First-principles data

[r2SCAN meta-GGA] SrCaPt10 (Pmmm): ε2 at 0.5 eV excluding the intraband (Drude) term = 116, ε2 at 0.75 eV excluding the intraband (Drude) term = 56, ε2 at 1 eV excluding the intraband (Drude) term = 55, ε2 at 1.25 eV excluding the intraband (Drude) term = 38, ε2 at 1.5 eV excluding the intraband (Drude) term = 28, ε2 at 2 eV excluding the intraband (Drude) term = 21
[r2SCAN meta-GGA] Zr2Pd4GaAl (P-3m1): ε2 at 0.5 eV excluding the intraband (Drude) term = 27, ε2 at 0.75 eV excluding the intraband (Drude) term = 31, ε2 at 1 eV excluding the intraband (Drude) term = 21, ε2 at 1.25 eV excluding the intraband (Drude) term = 13, ε2 at 1.5 eV excluding the intraband (Drude) term = 11, ε2 at 2 eV excluding the intraband (Drude) term = 10
[r2SCAN meta-GGA] Sc2MgP2 (P4/mbm): ε2 at 3 eV excluding the intraband (Drude) term = 11, ε2 at 5 eV excluding the intraband (Drude) term = 11
[r²SCAN+U] yttrium nickelate (YNiO3) (R-3c): ε2 at 0.5 eV excluding the intraband (Drude) term = 4.1, ε2 at 0.75 eV excluding the intraband (Drude) term = 4.5, ε2 at 1 eV excluding the intraband (Drude) term = 5.9, ε2 at 1.25 eV excluding the intraband (Drude) term = 6.5, ε2 at 1.5 eV excluding the intraband (Drude) term = 5.5, ε2 at 2 eV excluding the intraband (Drude) term = 3.3